HSE predicts that Cl4InKNa2 (P2/m) has a calculated band gap of 3.64 eV.
BEEF-vdW predicts that Cu3Ti (Pmmn) has a density of states within about 0.2 eV of the Fermi level of 0.731 states/eV per atom.
r²SCAN predicts that 15R-SZn has a mean Bader basin volume (Zn) of 13.1 Å³ and a mean Bader basin volume (S) of 26.1 Å³.
r²SCAN+U+rVV10 gives H2MnO2 (P-3m1) an exfoliation energy of 37.7 meV/Å², an exfoliation energy of 72 meV/atom, a layer ionisation energy of 2.98 eV and a layer electron affinity of 1.06 eV.
r²SCAN predicts that BaHfLa3O12ScY2(21-2) (P-1) has a surface ionization energy of 5.61 eV.
DD-RSH-CAM predicts that Ga5Sc3N8 (P3m1) has a calculated band gap of 3.74 eV.
r²SCAN predicts that Ba2Cu2HfS5 (C2/m) (at 300 K) has a frequency below which heat is carried (50%) of 46 cm-1 and a frequency below which heat is carried (90%) of 99 cm-1.
r²SCAN+rVV10 predicts that CsKNaSb (P-3m1) (at 300 K) has a lattice thermal conductivity (a) of 0.82 W/(m K), a lattice thermal conductivity (b) of 0.82 W/(m K) and a lattice thermal conductivity (c) of 0.55 W/(m K).
Boltzmann equation in r²SCAN gives Ti2VO5 (C2/c) (remark: without scattering by spins) a ratio of the best direction's lattice thermal conductivity to the worst's at 300 K by the Boltzmann equation in r2SCAN of 1.21, a lattice thermal conductivity in its worst direction at 300 K by the Boltzmann equation in r2SCAN of 8.72 W/(m K) and a mean lattice thermal conductivity in r2SCAN at 300 K of 9.46 W/(m K).
r²SCAN+U gives BaMn3O12P3 (Imma) a shear modulus of 45.3 GPa, a Young's modulus of 119 GPa, a Poisson ratio of 0.31, a density of 3.98 g/cm³, a hydrostatic bulk modulus of 103 GPa and a universal anisotropy index of 0.28.
r²SCAN+rVV10 gives HIrO2 (Pnma) a density of 10.80 g/cm³ and a cohesive energy of 4.71 eV/atom.
PET-OMat-S (machine-learned potential) predicts that Mo2NiPd11Zn2 (I4/mmm) has a volume of 14.8 Å³/atom.
r²SCAN gives Hf2P3Y (P-3m1) an absorption of a small sphere in water (400 to 700 nm) of 16 μm²/μm³ and an absorption of a small sphere in water (700 to 1350 nm) of 12 μm²/μm³.
r²SCAN predicts that GePdSr (I4_1md) has a plasma frequency of 2.81 eV, a rms Fermi velocity of 4.22 ×10⁵ m/s, a resistivity times mean free path of 29.8 ×10⁻¹⁶ Ω m², a lowest plasma frequency of 2.72 eV, a highest plasma frequency of 2.98 eV and a resistivity times mean free path along best axis of 26.2 ×10⁻¹⁶ Ω m².
HSE predicts that a P vacancy defect in AlPSeZn (R3m) (remark: further charges may be stable) has a transition level above valence band (-1/-2) of 2.25 eV, a transition level below conduction band (-1/-2) of 0.66 eV, a transition level above valence band (-2/-3) of 2.74 eV and a transition level below conduction band (-2/-3) of 0.17 eV.
r²SCAN+rVV10 gives AsCsTe2 (P2_1/c) a field gradient Vzz (Cs) of 3.23 ×10²¹ V/m², a field gradient's asymmetry (Cs) of 0.85, a quadrupole coupling size (Cs) of 0.268 MHz, a highest NQR line (Cs) of 0.053 MHz, a field gradient Vzz (As) of -10.9 ×10²¹ V/m² and a field gradient's asymmetry (As) of 0.76.
r²SCAN+U+rVV10 gives BrCoI3K2 (P2_1/m) a mean spins with what they induce (Co) of 3 μB.
r²SCAN predicts that AgAuGa2Zr8 (P422) has a density of states within about 0.4 eV of the Fermi level of 1.082 states/eV per atom and an energy of mixing from Zr4AgGa and Zr4AuGa in the I422 structure of 0.189 meV/atom.
r²SCAN predicts that Ga4Ni3Rh (I4/mmm) has a resistivity times mean free path along worst axis of 14.0 ×10⁻¹⁶ Ω m².
GGA-PBEsol gives ZrTaRu (I4mm) an elastic Debye temperature of 357.6 K.
r²SCAN+rVV10 gives Li2Pb3ZrSe6 (C2/m) a field gradient Vzz (Li) of -0.022 ×10²¹ V/m², a field gradient's asymmetry (Li) of 0.42, a quadrupole coupling size (Li) of 0.021 MHz, a highest NQR line (Li) of 0.011 MHz, a field gradient Vzz (Zr) of 2.64 ×10²¹ V/m² and a field gradient's asymmetry (Zr) of 0.35.
PBEsol+DMFT predicts that BiNiPd6 (P4/mmm) (+1% uniaxial strain along [001]) has a largest lasting moment of a d shell in the paramagnet of 0.800 μB and a largest instantaneous moment of a d shell of 1.052 μB.
optB86b-vdW predicts that La4P3Se (I4/mmm) has a volume of 27.4 Å³/atom.
r²SCAN gives Ca5GaMg2Zn2 (P4/mbm) an energy of formation of -0.16 eV/atom.